Simulation summary

C on P's site in GeP2 (space group Pbam) (site 4h at 0.05 0.9 0.5) was studied in r2SCAN+rVV10 with HSE06 band edges, where its full width at half maximum of the emission band at room temperature for electron capture at charge 0 equals 0.30 eV.

Within r2SCAN, Ba2AgAu (space group Pmc21) is found to have a modulus of rigidity of 13.0 GPa, a Young's modulus of elasticity of 33.9 GPa, a Poisson ratio of 0.30, a volumetric mass density of 6.93 g/cc, an inverse volume compressibility of 28.8 GPa and a universal anisotropy index A^U of 0.18.